When BaMg₂Al (space group #63) is calculated with DFT (r2SCAN), the unscreened intraband plasma energy is 3.15 eV, the minimum unscreened ħω_p over polarizations is 2.84 eV, the lowest bulk plasmon energy is 9.72 eV, the plasmonic quality factor −ε1/ε2 at 633 nm is 0.24, the solar energy absorption of an opaque layer is 41 % and the luminous transmittance T_lum for a 10 nm thin film is 22 %.

We ran DFT (r2SCAN) on MgGa₄ (space group #139) and found that its unscreened intraband plasma energy is 7.08 eV, its minimum unscreened ħω_p over polarizations is 4.98 eV, its lowest bulk plasmon energy is 13.67 eV, its plasmonic quality factor −ε1/ε2 at 633 nm is 0.10, its solar energy absorption of an opaque layer is 27 % and its luminous transmittance T_lum for a 10 nm thin film is 7 %.

We ran DFT (r2SCAN) on CaHf₂N₃ (space group #194) and found that its unscreened intraband plasma energy is 4.40 eV, its minimum unscreened ħω_p over polarizations is 3.18 eV, its lowest bulk plasmon energy is 14.17 eV, its interband transition threshold is 0.85 eV, its plasmonic quality factor −ε1/ε2 at 633 nm is 0.23 and its solar energy absorption of an opaque layer is 54 %.

When Au3Zn (space group Cmce) is calculated with DFT (r2SCAN), the unscreened intraband plasma energy is 5.15 eV, the minimum unscreened ħω_p over polarizations is 4.94 eV, the plasmonic quality factor −ε1/ε2 at 633 nm is 2.0, the solar energy absorption of an opaque layer is 23 %, the luminous transmittance T_lum for a 10 nm thin film is 36 % and the width of the hyperbolic frequency range is 0.00 eV.

We ran DFT (r2SCAN) on LaY3Pt8 (space group P3m1) and found that its unscreened intraband plasma energy is 2.71 eV, its minimum unscreened ħω_p over polarizations is 2.34 eV, its solar energy absorption of an opaque layer is 42 %, its luminous transmittance T_lum for a 10 nm thin film is 20 %, its width of the hyperbolic frequency range is 0.00 eV and its average imaginary part of the interband relative permittivity (800–2500 nm) is 45.

We ran DFT (r2SCAN) on TiCu₅Sn₂ (space group #123) and found that its unscreened intraband plasma energy is 4.60 eV, its minimum unscreened ħω_p over polarizations is 3.69 eV, its lowest bulk plasmon energy is 14.56 eV, its plasmonic quality factor −ε1/ε2 at 633 nm is 0.01, its solar energy absorption of an opaque layer is 41 % and its luminous transmittance T_lum for a 10 nm thin film is 18 %.

When Sr₂LaGa₄ (space group #71) is calculated with DFT (r2SCAN), the unscreened intraband plasma energy is 2.39 eV, the minimum unscreened ħω_p over polarizations is 1.24 eV, the solar energy absorption of an opaque layer is 52 %, the luminous transmittance T_lum for a 10 nm thin film is 29 % and the average imaginary part of the interband relative permittivity (800–2500 nm) is 20.

We ran DFT (r2SCAN) on Cs₃Ag₂ZnF₉ (space group #123) and found that its unscreened intraband plasma energy is 2.25 eV, its minimum unscreened ħω_p over polarizations is 0.80 eV, its lowest bulk plasmon energy is 2.00 eV, its energy width of the transparent range above the plasmon is 6.51 eV, its solar energy absorption of an opaque layer is 60 % and its luminous transmittance T_lum for a 10 nm thin film is 97 %.

We ran DFT (r2SCAN) on Sc7Sn3N2 (space group I4/mmm) and found that its unscreened intraband plasma energy is 2.33 eV, its minimum unscreened ħω_p over polarizations is 1.47 eV, its lowest bulk plasmon energy is 14.76 eV, its solar energy absorption of an opaque layer is 53 %, its luminous transmittance T_lum for a 10 nm thin film is 31 % and its width of the hyperbolic frequency range is 0.00 eV.

When ZrIrSn (space group #190) is calculated with DFT (r2SCAN), the unscreened intraband plasma energy is 1.77 eV, the minimum unscreened ħω_p over polarizations is 1.08 eV, the lowest bulk plasmon energy is 16.82 eV, the solar energy absorption of an opaque layer is 49 %, the luminous transmittance T_lum for a 10 nm thin film is 18 % and the width of the hyperbolic frequency range is 0.00 eV.

When Sr2Cu5Al5 (space group Amm2) is calculated with DFT (r2SCAN), the unscreened intraband plasma energy is 3.32 eV, the minimum unscreened ħω_p over polarizations is 3.18 eV, the lowest bulk plasmon energy is 12.73 eV, the plasmonic quality factor −ε1/ε2 at 633 nm is 0.04, the solar energy absorption of an opaque layer is 40 % and the luminous transmittance T_lum for a 10 nm thin film is 20 %.

We ran DFT (r2SCAN) on Hf₄NiGe (space group #97) and found that its unscreened intraband plasma energy is 3.14 eV, its minimum unscreened ħω_p over polarizations is 2.59 eV, its lowest bulk plasmon energy is 17.25 eV, its plasmonic quality factor −ε1/ε2 at 633 nm is 0.40, its solar energy absorption of an opaque layer is 40 % and its luminous transmittance T_lum for a 10 nm thin film is 33 %.

We ran DFT (r2SCAN) on Y₃Pd₂Au (space group #65) and found that its unscreened intraband plasma energy is 5.78 eV, its minimum unscreened ħω_p over polarizations is 5.62 eV, its lowest bulk plasmon energy is 11.04 eV, its plasmonic quality factor −ε1/ε2 at 633 nm is 0.57, its solar energy absorption of an opaque layer is 38 % and its luminous transmittance T_lum for a 10 nm thin film is 52 %.

When La₂PtZn₄Ge₃ (space group #115) is calculated with DFT (r2SCAN), the unscreened intraband plasma energy is 3.76 eV, the minimum unscreened ħω_p over polarizations is 2.25 eV, the lowest bulk plasmon energy is 13.57 eV, the solar energy absorption of an opaque layer is 45 %, the luminous transmittance T_lum for a 10 nm thin film is 19 % and the width of the hyperbolic frequency range is 0.00 eV.

We ran DFT (r2SCAN) on PrB₆ (praseodymium hexaboride) (space group #221) and found that its unscreened intraband plasma energy is 5.93 eV, its lowest bulk plasmon energy is 1.97 eV, its energy width of the transparent range above the plasmon is 0.30 eV, its plasmonic quality factor −ε1/ε2 at 633 nm is 0.16, its solar energy absorption of an opaque layer is 41 % and its luminous transmittance T_lum for a 10 nm thin film is 85 %.

When Ag₅Au (space group #38) is calculated with DFT (r2SCAN), the unscreened intraband plasma energy is 8.45 eV, the minimum unscreened ħω_p over polarizations is 8.09 eV, the plasmonic quality factor −ε1/ε2 at 633 nm is 5.0, the solar energy absorption of an opaque layer is 12 %, the luminous transmittance T_lum for a 10 nm thin film is 55 % and the width of the hyperbolic frequency range is 0.00 eV.

When Mg₂ZnAl₃ (space group #166) is calculated with DFT (r2SCAN), the unscreened intraband plasma energy is 8.56 eV, the minimum unscreened ħω_p over polarizations is 7.68 eV, the lowest bulk plasmon energy is 13.60 eV, the plasmonic quality factor −ε1/ε2 at 633 nm is 1.1, the solar energy absorption of an opaque layer is 16 % and the luminous transmittance T_lum for a 10 nm thin film is 12 %.

We ran DFT (r2SCAN) on TiTcBe4 (space group F-43m) and found that its unscreened intraband plasma energy is 2.92 eV, its lowest bulk plasmon energy is 8.65 eV, its solar energy absorption of an opaque layer is 47 %, its luminous transmittance T_lum for a 10 nm thin film is 12 % and its average imaginary part of the interband relative permittivity (800–2500 nm) is 22.

We ran DFT (r2SCAN) on Ca₂Pt₃Ge (space group #166) and found that its unscreened intraband plasma energy is 5.25 eV, its minimum unscreened ħω_p over polarizations is 4.24 eV, its lowest bulk plasmon energy is 11.43 eV, its plasmonic quality factor −ε1/ε2 at 633 nm is 0.48, its solar energy absorption of an opaque layer is 34 % and its luminous transmittance T_lum for a 10 nm thin film is 29 %.

When ScNb₂Rh₉ (space group #123) is calculated with DFT (r2SCAN), the unscreened intraband plasma energy is 5.44 eV, the minimum unscreened ħω_p over polarizations is 4.94 eV, the lowest bulk plasmon energy is 9.75 eV, the solar energy absorption of an opaque layer is 35 %, the luminous transmittance T_lum for a 10 nm thin film is 12 % and the width of the hyperbolic frequency range is 0.00 eV.

We ran r2SCAN+rVV10 on Bi (bismuth) (space group #63) and found that its unscreened intraband plasma energy is 6.93 eV, its minimum unscreened ħω_p over polarizations is 3.00 eV, its lowest bulk plasmon energy is 13.95 eV, its plasmonic quality factor −ε1/ε2 at 633 nm is 1.5 and its solar energy absorption of an opaque layer is 20 %.

When Sr₂AuGe₂ (space group #12) is calculated with DFT (r2SCAN), the unscreened intraband plasma energy is 2.58 eV, the minimum unscreened ħω_p over polarizations is 1.61 eV, the lowest bulk plasmon energy is 12.35 eV, the solar energy absorption of an opaque layer is 57 %, the luminous transmittance T_lum for a 10 nm thin film is 32 % and the width of the hyperbolic frequency range is 0.00 eV.

We ran DFT (r2SCAN) on HfRuPdGa (space group I-4m2) and found that its unscreened intraband plasma energy is 4.80 eV, its minimum unscreened ħω_p over polarizations is 1.77 eV, its lowest bulk plasmon energy is 15.69 eV, its solar energy absorption of an opaque layer is 45 %, its luminous transmittance T_lum for a 10 nm thin film is 23 % and its width of the hyperbolic frequency range is 0.26 eV.

We ran DFT (r2SCAN) on BaSr₅Mg₆ (space group #65) and found that its unscreened intraband plasma energy is 3.53 eV, its minimum unscreened ħω_p over polarizations is 3.30 eV, its lowest bulk plasmon energy is 8.02 eV, its plasmonic quality factor −ε1/ε2 at 633 nm is 0.26, its solar energy absorption of an opaque layer is 36 % and its luminous transmittance T_lum for a 10 nm thin film is 36 %.

When Ti₂Ni₄Zn₃ (space group #12) is calculated with DFT (r2SCAN), the unscreened intraband plasma energy is 2.58 eV, the minimum unscreened ħω_p over polarizations is 1.88 eV, the lowest bulk plasmon energy is 14.50 eV, the solar energy absorption of an opaque layer is 42 %, the luminous transmittance T_lum for a 10 nm thin film is 18 % and the width of the hyperbolic frequency range is 0.00 eV.

We ran DFT (r2SCAN) on Al₄Si (space group #87) and found that its unscreened intraband plasma energy is 11.48 eV, its plasmonic quality factor −ε1/ε2 at 633 nm is 1.5, its solar energy absorption of an opaque layer is 10 %, its luminous transmittance T_lum for a 10 nm thin film is 7 %, its width of the hyperbolic frequency range is 0.00 eV and its average imaginary part of the interband relative permittivity (800–2500 nm) is 79.

We ran DFT (r2SCAN) on Y₂FeRh₄B₄ (space group #69) and found that its unscreened intraband plasma energy is 2.88 eV, its lowest bulk plasmon energy is 15.02 eV, its solar energy absorption of an opaque layer is 45 %, its luminous transmittance T_lum for a 10 nm thin film is 21 %, its width of the hyperbolic frequency range is 0.00 eV and its average imaginary part of the interband relative permittivity (800–2500 nm) is 29.

When VCrIrSi (space group #216) is calculated with DFT (r2SCAN), the unscreened intraband plasma energy is 2.23 eV, the lowest bulk plasmon energy is 21.42 eV, the solar energy absorption of an opaque layer is 41 %, the luminous transmittance T_lum for a 10 nm thin film is 10 % and the average imaginary part of the interband relative permittivity (800–2500 nm) is 17.

We ran DFT (r2SCAN) on SrMg2Pd3 (space group P6/mmm) and found that its unscreened intraband plasma energy is 5.27 eV, its minimum unscreened ħω_p over polarizations is 4.04 eV, its lowest bulk plasmon energy is 7.36 eV, its plasmonic quality factor −ε1/ε2 at 633 nm is 1.1, its solar energy absorption of an opaque layer is 32 % and its luminous transmittance T_lum for a 10 nm thin film is 40 %.

When Sc₅Co₂ (space group #15) is calculated with DFT (r2SCAN), the unscreened intraband plasma energy is 1.60 eV, the minimum unscreened ħω_p over polarizations is 1.51 eV, the lowest bulk plasmon energy is 13.04 eV, the solar energy absorption of an opaque layer is 44 %, the luminous transmittance T_lum for a 10 nm thin film is 21 % and the width of the hyperbolic frequency range is 0.00 eV.

We ran DFT (r2SCAN) on MgTi₂In₃ (space group #123) and found that its unscreened intraband plasma energy is 3.28 eV, its minimum unscreened ħω_p over polarizations is 2.43 eV, its lowest bulk plasmon energy is 13.25 eV, its solar energy absorption of an opaque layer is 42 %, its luminous transmittance T_lum for a 10 nm thin film is 17 % and its width of the hyperbolic frequency range is 0.00 eV.

We ran DFT (r2SCAN) on LaIr₂Sn₂ (space group #11) and found that its unscreened intraband plasma energy is 3.36 eV, its minimum unscreened ħω_p over polarizations is 2.00 eV, its lowest bulk plasmon energy is 13.72 eV, its plasmonic quality factor −ε1/ε2 at 633 nm is 0.24, its solar energy absorption of an opaque layer is 43 % and its luminous transmittance T_lum for a 10 nm thin film is 32 %.